Formula  Functional  Remark  eWF [eV]
HfO2–largely disordered AlNi interface, interfacial oxygen 4.5 nm⁻²  r2SCAN  a learned potential made the glass; this method failed its lab check  3.936
crystalline Os3Ti on amorphous HfO2 with 4.5 O/nm² between them  r2SCAN  a learned potential made the glass; this method failed its lab check  4.427
HfO2–Al3Mo interface  r2SCAN  a learned potential made the glass; this method failed a lab check: effective work function on HfO₂  3.454
HfSiO4–largely disordered CdW interface, interfacial oxygen 4.5 nm⁻²  r2SCAN  a learned potential made the glass; this method failed its lab check  4.486